First-principles data

1. monoclinic Bi2WO10Te2 in C2/c, No. 15: r²SCAN+rVV10 Te 5s electron count per atom (filled states) 1.4, DOS-weighted average of E − E_VBM over occupied Te 5s states -8.11 eV, Te 5p electron count per atom (filled states) 1.9, DOS-weighted average of E − E_VBM over occupied Te 5p states -4.27 eV, O 2p electron count per atom (filled states) 4.9, DOS-weighted average of E − E_VBM over occupied O 2p states -2.84 eV
2. inverse Heusler CoFe2Si (100) surface, FeCo termination above FeSi and, on the other side, FeSi termination above FeCo: r2SCAN mean surface energy γ 2.58 J m-2, mean surface stress (f_xx + f_yy)/2 (tension positive) 2.9 N/m
3. Hg4O2TeS in Cm: r2SCAN (remark: doubtful: two programs disagree under PBEsol) angle between the a and c axes of the conventional cell 97.84 deg, average distance from Te to its 4 nearest neighbors 2.931 angstrom
4. hexagonal intermetallic SrRh3Cu2 in P6/mmm, No. 191: r2SCAN imaginary part of the interband dielectric function at 0.5 eV 83, imaginary part of the interband dielectric function at 0.75 eV 80, imaginary part of the interband dielectric function at 1 eV 46, imaginary part of the interband dielectric function at 1.25 eV 47, imaginary part of the interband dielectric function at 1.5 eV 35, imaginary part of the interband dielectric function at 2 eV 23
5. cubic SrBa2SeO6 in Fm-3m, No. 225, holes: r²SCAN + SOC (S²σ/τ)_max at T = 300 K 34 ×10¹⁰ W/(m K² s), (S²σ/τ)_max at T = 600 K 50 ×10¹⁰ W/(m K² s), (S²σ/τ)_max at T = 900 K 55 ×10¹⁰ W/(m K² s)
6. BaLaNi2As2 in P-3m1: SevenNet-l3i5 (machine-learned potential) (remark: without LO-TO splitting) highest optical phonon frequency at Γ 161 cm^-1
7. Ca2ZrCrC2N2 in P63/mmc: r2SCAN magnetization M 0.00 μB per atom
8. hexagonal intermetallic LaCo4Ga in P-6m2, No. 187: r2SCAN reflectivity (450 nm) 52 %, reflectivity (550 nm) 56 %, reflectivity (633 nm) 59 %, reflectivity (650 nm) 60 %
9. tetragonal intermetallic Ni5CuIn4 in P4/mmm, No. 123: r2SCAN density 9.486 g/cc, mean nearest-neighbour (NN) spacing 2.626 angstrom, unit-cell parameter a 3.083 angstrom, c 15.03 angstrom, mean radius of the first coordination shell around the indium site 2.783 angstrom
10. monoclinic lutetium tungsten oxide (LuWO4) in P2/c, No. 13: r²SCAN+U single-crystal elastic constant C11 341 GPa, single-crystal elastic constant C12 112 GPa, single-crystal elastic constant C13 139 GPa, single-crystal elastic constant C22 220 GPa, single-crystal elastic constant C23 133 GPa, single-crystal elastic constant C33 294 GPa
11. rhombohedral lanthanum yttrium oxide (LaYO2) in R-3m, No. 166, at 3 GPa: PBEsol lowest optical phonon frequency at Γ (imaginary shown as negative) 92.38 cm^-1
12. low-temperature monoclinic BiBaO3 in P21/c, No. 14, O-site vacancy, site 4e at 0.21 0.73 0.46, in the growth that favours it most: r²SCAN with HSE06 band edges (remark: further charges may be stable) defect formation enthalpy with the Fermi energy at midgap 0.45 eV